Calculated properties

crystal  space group  functional  result
Y6PdSe2S3  C2/m  r2SCAN meta-GGA  (ρλ)_max (worst transport axis) 38.5 ×10⁻¹⁶ Ω m²
AgLa4OSn  Cmcm  r2SCAN meta-GGA  (ρλ)_max (worst transport axis) 55.0 ×10⁻¹⁶ Ω m²
AuIn6Sr  P4/mmm  r2SCAN meta-GGA  (ρλ)_max (worst transport axis) 29.3 ×10⁻¹⁶ Ω m²
Hf2AlBi3  P-4m2  r2SCAN meta-GGA  (ρλ)_max (worst transport axis) 66.2 ×10⁻¹⁶ Ω m²
AuGaSc  P-6m2  r2SCAN meta-GGA  (ρλ)_max (worst transport axis) 25.0 ×10⁻¹⁶ Ω m²
Pt2Zn  Pnma  r2SCAN meta-GGA  (ρλ)_max (worst transport axis) 17.6 ×10⁻¹⁶ Ω m²
AgCaMg  C2/m  r2SCAN meta-GGA  (ρλ)_max (worst transport axis) 19.2 ×10⁻¹⁶ Ω m²
Ag6BaSn2  P4/mmm  r2SCAN meta-GGA  (ρλ)_max (worst transport axis) 20.6 ×10⁻¹⁶ Ω m²
Cu2SbBr6  C2/m  r²SCAN+U+rVV10  (ρλ)_max (worst transport axis) 460 ×10⁻¹⁶ Ω m²; charge-current spin polarization Pj -96 %
LaIr2Si2  I4/mmm  r2SCAN meta-GGA  (ρλ)_max (worst transport axis) 27.1 ×10⁻¹⁶ Ω m²
Ni2Sr3Zn9  Immm  r2SCAN meta-GGA  (ρλ)_max (worst transport axis) 22.1 ×10⁻¹⁶ Ω m²
As2CrRh  Pmc21  r2SCAN meta-GGA  (ρλ)_max (worst transport axis) 28.8 ×10⁻¹⁶ Ω m²; charge-current spin polarization Pj -8 %
Au2Pd4Pt3  C2/m  r2SCAN meta-GGA  (ρλ)_max (worst transport axis) 12.9 ×10⁻¹⁶ Ω m²; charge-current spin polarization Pj 17 %
Ta3Cu  Cmmm  r2SCAN meta-GGA  (ρλ)_max (worst transport axis) 11.9 ×10⁻¹⁶ Ω m²
B2Ru2Y  I4/mmm  r2SCAN meta-GGA  (ρλ)_max (worst transport axis) 28.1 ×10⁻¹⁶ Ω m²
Ag3Mg2Y3  Immm  r2SCAN meta-GGA  (ρλ)_max (worst transport axis) 21.1 ×10⁻¹⁶ Ω m²
Cu2MnPd6  C2/m  r2SCAN meta-GGA  (ρλ)_max (worst transport axis) 16.4 ×10⁻¹⁶ Ω m²
CuP3Si2  Imm2  r2SCAN meta-GGA  (ρλ)_max (worst transport axis) 809 ×10⁻¹⁶ Ω m²
PrAuPb  P63/mmc  r2SCAN meta-GGA  (ρλ)_max (worst transport axis) 65.4 ×10⁻¹⁶ Ω m²
Ga3Pt12Si  P4/mmm  r2SCAN meta-GGA  (ρλ)_max (worst transport axis) 17.9 ×10⁻¹⁶ Ω m²
AlMnPd2  P4/mmm  r2SCAN meta-GGA  (ρλ)_max (worst transport axis) 34.8 ×10⁻¹⁶ Ω m²
RuV5W4  P4/mmm  r2SCAN meta-GGA  (ρλ)_max (worst transport axis) 12.8 ×10⁻¹⁶ Ω m²
C2Co17Sc2  C2/m  r2SCAN meta-GGA  (ρλ)_max (worst transport axis) 18.4 ×10⁻¹⁶ Ω m²; charge-current spin polarization Pj 47 %
Cu3Se4Zr  Amm2  r2SCAN meta-GGA  (ρλ)_max (worst transport axis) 27.6 ×10⁻¹⁶ Ω m²